When magnesium zinc oxide (MgZnO2) [Pmc21] (temperature: 300) is calculated with Boltzmann equation in r2SCAN, the isotropic average of the lattice thermal conductivity at 300 K at the r2SCAN level is 33.2 W/m·K, the r2SCAN BTE phonon thermal conductivity κ_ph in the direction of poorest heat conduction at 300 K is 28.25 W/m·K, the anisotropy factor κ_lat(max)/κ_lat(min) at T = 300 K from the BTE with the r2SCAN meta-GGA is 1.37, the average relative linewidth ⟨Γ/ω⟩ at 300 K from the r2SCAN phonon Boltzmann equation is 0.83 % and the fractional contribution of intermode tunnelling to κ_ph at T = 300 K from the phonon Boltzmann equation in r2SCAN is 0.50 %.